Sc6WO12 in R-3 by DFT-r2SCAN → mean linear thermal expansion (100 K) 2.4 ppm/K, mean linear thermal expansion (200 K) 5.5 ppm/K, mean linear thermal expansion (300 K) 7.2 ppm/K, mean linear thermal expansion (400 K) 8.0 ppm/K, mean linear thermal expansion (500 K) 8.4 ppm/K, mean linear thermal expansion (700 K) 8.9 ppm/K
La2SiO5 in P21/c by DFT-r2SCAN → mean linear thermal expansion (100 K) 2.5 ppm/K, mean linear thermal expansion (200 K) 4.8 ppm/K, mean linear thermal expansion (300 K) 5.8 ppm/K, mean linear thermal expansion (400 K) 6.3 ppm/K, mean linear thermal expansion (500 K) 6.6 ppm/K, mean linear thermal expansion (700 K) 6.9 ppm/K